First-principles data

| Formula | Symmetry | Functional | Remark | Result | measured |
|---|---|---|---|---|---|
| Ba16Y7AuMo8O48 | C2/m | r²SCAN+U | the magnetic order is undecided | largest atomic moment 0.54 μB; magnetisation 0.06 T; lead of parallel spins over the best other order 0.0 meV per magnetic atom | - |
| LaNi6Cr7O18 (lanthanum nickel chromium oxide) | R-3, rhombohedral | HSE06 hybrid DFT | - | largest atomic moment 2.49 μB; magnetisation 0.00 T; lead of parallel spins over the best other order -36 meV per magnetic atom | - |
| Heusler Pd2MnGe | Fm-3m | r2SCAN meta-GGA | - | largest atomic moment 4.11 μB; magnetisation 0.85 T; size of the spin polarisation at Fermi level 6 %; lead of parallel spins over the best other order 32 meV per magnetic atom | saturation moment per atom 0.8 μB |
| Cu8In6RhSnO16 | P-1, triclinic | r2SCAN meta-GGA | the magnetic order is undecided | largest atomic moment 0.67 μB; magnetisation 0.00 T; size of the spin polarisation at Fermi level 0.00 % | - |
| La3ZnO6 | Cmc21 | r2SCAN meta-GGA | - | largest atomic moment 0.46 μB; magnetisation 0.07 T; size of the spin polarisation at Fermi level 96 %; lead of parallel spins over the best other order 4 meV per magnetic atom | - |
| EuY2O4 | Fd-3m | r²SCAN+rVV10 | - | largest atomic moment 6.58 μB; magnetisation 0.00 T; lead of parallel spins over the best other order -4 meV per magnetic atom | - |
| intermetallic MnCoSn4 | I422, tetragonal | r2SCAN meta-GGA | - | largest atomic moment 3.29 μB; magnetisation 0.00 T; size of the spin polarisation at Fermi level 0.00 %; lead of parallel spins over the best other order -55 meV per magnetic atom | - |
| MnFeO2(OH) | Pbcn, orthorhombic | r²SCAN+U+rVV10 | - | largest atomic moment 4.12 μB; magnetisation 0.00 T; lead of parallel spins over the best other order -98 meV per magnetic atom | - |
| Ac3CoO6 (actinium cobalt oxide) | Cmc21, orthorhombic | r2SCAN meta-GGA | the magnetic order is undecided | largest atomic moment 2.71 μB; magnetisation 0.27 T; lead of parallel spins over the best other order 0.0 meV per magnetic atom | - |
| cubic Laves phase CaNi2 | - | r2SCAN meta-GGA | the magnetic order is undecided | largest atomic moment 0.25 μB; magnetisation 0.10 T; size of the spin polarisation at Fermi level 16 %; lead of parallel spins over the best other order 3 meV per magnetic atom | - |
| Ru2WO6 (ruthenium tungsten oxide) | P21/c, monoclinic | r²SCAN+U | - | largest atomic moment 0.59 μB; magnetisation 0.00 T | - |
| CuAs2O6 | C2/m, monoclinic | HSE06 hybrid DFT | - | largest atomic moment 0.81 μB; magnetisation 0.00 T; lead of parallel spins over the best other order -6 meV per magnetic atom | - |